Simulation summary

| formula | space group | functional | formation energy [eV per atom] |
|---|---|---|---|
| Zn$_8$Ni$_2$Co | Immm | r²SCAN | -0.11 |
| RhYSi$_2$ | Cmcm | r²SCAN+rVV10 | -0.99 |